hexagonal V<sub>2</sub>GeC (P6<sub>3</sub>/mmc, No. 194) by hybrid DFT (HSE06) → unit cell volume 91.77 Å³, number of formula units Z 2, volume per atom 11.47 Å³
orthorhombic LaCo<sub>3</sub> (Pnma, No. 62) by DFT (r2SCAN) → unit cell volume (16 atoms) 276.2 Å³
SnTa2O6 (P-31m) by hybrid DFT (HSE06) → unit cell volume 128.0 Å³, number of atoms in the cell 9, volume per atom 14.22 Å³
Zr2As3Se (P4mm) by DFT (r2SCAN) → unit cell volume (6 atoms) 117.1 Å³, volume per atom 19.52 Å³
WSTe (P-3m1) by PET-OMAD-S+D3(BJ) (machine-learned potential) → unit cell volume (Z = 2) 117.7 Å³
LiHTaNbO6 (R3) by SCAN → unit cell volume (hexagonal axes) 291.2 Å³, number of atoms in the cell 30
trigonal YGa<sub>3</sub>Al<sub>2</sub>N<sub>6</sub> (P3m1, No. 156) by PET-OMAD-S (machine-learned potential) → unit cell volume (Z = 1) 144.6 Å³, volume per atom 12.05 Å³
AgSnF6 (P-1) by r2SCAN+rVV10 → unit cell volume 111.0 Å³, number of formula units Z 1
hexagonal NiMoP<sub>2</sub> (P6<sub>3</sub>/mmc, No. 194) by DFT-PBEsol → unit cell volume (8 atoms) 105.5 Å³
monoclinic LiNbS<sub>3</sub> (C2/m, No. 12) by DFT-PBEsol → unit cell volume 377.3 Å³, number of atoms in the cell 20, volume per atom 18.87 Å³
orthorhombic MoPd<sub>2</sub> (Immm, No. 71) by DFT-PBEsol → unit cell volume (Z = 2) 87.16 Å³, volume per atom 14.53 Å³
monoclinic Cu<sub>5</sub>Ge (C2/m, No. 12) by DFT-PBEsol → unit cell volume (Z = 2) 144.2 Å³